Calculated properties

We ran Stillinger-Weber (force field) on Cd2Zn6S5Te3 in P3m1 and found that its cell volume V is 386.5 Å³, its number of formula units Z is 1 and its volume per atom is 24.16 Å³.

When Ag3MnI2Cl6 in #12 is calculated with r2SCAN+U+rVV10, the cell volume V is 596.6 Å³ and the number of formula units Z is 2.

We ran r2SCAN+rVV10 on NpSe in Fm-3m and found that its cell volume V is 203.6 Å³, its number of atoms in the cell is 8 and its volume per atom is 25.45 Å³.

We ran r2SCAN+rVV10 on NiCu2 in #164 and found that its cell volume V (Z = 1) is 32.67 Å³.

We ran r²SCAN on CoAlB in Pmmm and found that its cell volume V (Z = 4) is 117.1 Å³.

When Hf2Si2CGe3 in #35 is calculated with r²SCAN, the cell volume V (Z = 2) is 294.6 Å³.

When PbGe2O6 in #136 is calculated with r²SCAN, the cell volume V is 193.5 Å³ and the number of formula units Z is 2.

When Ag4Cu in #129 is calculated with r2SCAN+D3(BJ), the cell volume V (Z = 2) is 157.6 Å³ and the volume per atom is 15.76 Å³.

When Dy3InSe2 in #71 is calculated with r2SCAN+rVV10, the cell volume V (12 atoms) is 302.8 Å³.

When Sc2Te3 in Fddd is calculated with r2SCAN+rVV10, the cell volume V is 2376 Å³ and the number of formula units Z is 16.

When HgCdSe2 in Cm is calculated with r²SCAN, the cell volume V is 467.1 Å³ and the number of formula units Z is 4.

We ran GGA-PBE on HfSnO4 in I41/amd and found that its cell volume V is 320.3 Å³ and its number of atoms in the cell is 24.

When C15 ScIr2 in Fd-3m is calculated with PBEsol+D3(BJ), the cell volume V (24 atoms) is 383.1 Å³.

We ran LDA on NaCl-type CrC and found that its cell volume V is 63.95 Å³, its number of formula units Z is 4 and its volume per atom is 7.994 Å³.

When ScYAlN3 in #156 is calculated with optB88-vdW, the cell volume V (6 atoms) is 69.67 Å³ and the volume per atom is 11.61 Å³.

We ran r²SCAN on α-ThSiO4 and found that its cell volume V is 323.5 Å³ and its number of atoms in the cell is 24.

We ran r²SCAN on MgTi4InN2 in #187 and found that its cell volume V (Z = 1) is 116.0 Å³.

When GeSb2Se2Te2 in #160 is calculated with LDA, the cell volume V (hexagonal axes, 21 atoms) is 573.1 Å³.

We ran r²SCAN on Na2Zn2O3 in #14 and found that its cell volume V is 177.7 Å³, its number of atoms in the cell is 14 and its volume per atom is 12.69 Å³.

When W3NbC2N2 in Pmm2 is calculated with GGA-PBEsol, the cell volume V is 82.76 Å³ and the number of atoms in the cell is 8.

We ran r2SCAN+rVV10 on Ag3BrCl3 in P21/m and found that its cell volume V is 317.4 Å³ and its number of atoms in the cell is 14.

When Ti2W in I4/mmm is calculated with HSE, the cell volume V is 99.94 Å³, the number of atoms in the cell is 6 and the volume per atom is 16.66 Å³.

We ran r²SCAN on MgCdZnTe3 in #156 and found that its cell volume V (6 atoms) is 195.0 Å³ and its volume per atom is 32.50 Å³.

When Co2Cu in I4/mmm is calculated with GGA-PBE, the cell volume V is 68.07 Å³ and the number of formula units Z is 2.

We ran r2SCAN+rVV10 on LiCl·H2O in Cmcm and found that its cell volume V is 432.4 Å³, its number of formula units Z is 8 and its volume per atom is 10.81 Å³.

When Rh in Fm-3m is calculated with AM05, the cell volume V (4 atoms) is 53.63 Å³.

We ran EAM (force field) on Fe3CoPt4Ag4 in #25 and found that its cell volume V (Z = 1) is 169.8 Å³ and its volume per atom is 14.15 Å³.

We ran WC on YInN2 in R-3m and found that its cell volume V (hexagonal axes, 12 atoms) is 160.2 Å³.

We ran LDA on BaVS3 in P63/mmc and found that its cell volume V (10 atoms) is 201.1 Å³.

When CaZnF2I2 in #166 is calculated with GGA-PBE, the cell volume V (hexagonal axes) is 627.2 Å³ and the number of formula units Z is 3.

When TaW2MoP4 in #25 is calculated with vdW-DF2, the cell volume V is 128.2 Å³ and the number of formula units Z is 1.

When Ba2La2Cu4O9 in P4mm is calculated with r²SCAN, the cell volume V (Z = 1) is 243.6 Å³.